Computed values

- orthorhombic NaCaVO4 (sodium calcium vanadium oxide) (Cmcm, orthorhombic): r²SCAN cell volume (28 atoms) 387.5 Å³, volume per atom 13.84 Å³
- Au3Cu3Sn2 (R-3m): LAK conventional cell volume (hexagonal axes, 24 atoms) 431.8 Å³, volume per atom 17.99 Å³
- tetragonal ditantalum silicide (I4/mcm, tetragonal): HSE06 volume of the unit cell (Z = 4) 192.0 Å³
- CoFe (Pm-3m): LDA unit cell volume 21.13 Å³, number of formula units Z 1, volume per atom 10.56 Å³